Sn2AgLa8 (C2/m, #12)
functional: r2SCAN
interband ε_2 at 3 eV: 12
interband ε_2 at 5 eV: 5.0

CaSiB (P-6m2, #187)
functional: r2SCAN
interband ε_2 at 0.5 eV: 0.00
interband ε_2 at 0.75 eV: 0.03
interband ε_2 at 1 eV: 0.93
interband ε_2 at 1.25 eV: 4.9
interband ε_2 at 1.5 eV: 7.7
interband ε_2 at 2 eV: 4.1